{"formula": "Hf3Zr3CoAl2", "sg": "P-62m, #189", "xc": "PBEsol+DMFT", "electronic heat capacity coefficient γ [mJ/(mol K²)]": 27.630}
{"formula": "ZrMoSi", "sg": "P-62m, #189", "xc": "PBEsol+DMFT", "electronic heat capacity coefficient γ [mJ/(mol K²)]": 9.441}
{"formula": "Hf3Mn2Pd", "sg": "P4/mmm, #123", "xc": "PBEsol+DMFT", "electronic heat capacity coefficient γ [mJ/(mol K²)]": 11.622}
{"formula": "Ba4CoNi3Ga8", "sg": "Cm, #8", "xc": "PBEsol+DMFT", "electronic heat capacity coefficient γ [mJ/(mol K²)]": 33.95}
{"formula": "Pd3Al", "sg": "P63/mmc, #194", "case": "on the lattice of Ag3Al", "xc": "PBEsol+DMFT", "electronic heat capacity coefficient γ [mJ/(mol K²)]": 3.320}
{"formula": "Co3Si", "sg": "I4/mcm, #140", "xc": "PBEsol+DMFT", "electronic heat capacity coefficient γ [mJ/(mol K²)]": 19.384}
{"formula": "NbSi2C3", "sg": "I-4m2, #119", "xc": "PBEsol+DMFT", "electronic heat capacity coefficient γ [mJ/(mol K²)]": 7.932}
{"formula": "Nb2C", "sg": "P-3m1, #164", "measured": "NbC0.5 (alloy, orthorhombic): Sommerfeld coefficient 0.839 mJ/(mol K²)", "xc": "PBEsol+DMFT", "electronic heat capacity coefficient γ [mJ/(mol K²)]": 2.895}
{"formula": "Pt3Ir2Co5", "sg": "P3m1, #156", "xc": "PBEsol+DMFT", "electronic heat capacity coefficient γ [mJ/(mol K²)]": 150.5}
{"formula": "IrCo2 (001) surface", "sg": "C2/m, #12", "case": "17.5 Å film", "xc": "PBEsol+DMFT", "electronic heat capacity coefficient γ [mJ/(mol K²)]": 36.27}
{"formula": "CaNi4S8", "sg": "R-3m, #166", "xc": "PBEsol+DMFT", "electronic heat capacity coefficient γ [mJ/(mol K²)]": 26.47}
{"formula": "NbW2Se4Te2", "sg": "P3m1, #156", "xc": "PBEsol+DMFT", "electronic heat capacity coefficient γ [mJ/(mol K²)]": 23.508}